DFT results

Formula & Space group & Method & Result \\
\hline
RbKAl2Br8 & R-3 & r2SCAN+rVV10 & E_hull 8 meV per atom; cohesive energy per atom 3.33 eV per atom; density 3.33 g/cm³ \\
Au2RhCa8 & C2/m & r2SCAN & unscreened Drude plasma energy 2.97 eV; lowest principal unscreened plasma frequency 2.71 eV; lowest plasmon frequency 9.53 eV; Q_LSP (−ε′/ε″) at 633 nm 0.91; fraction of incident sunlight absorbed by an opaque specimen 35 %; luminous transmittance T_lum for a 10 nm thin film 47 % \\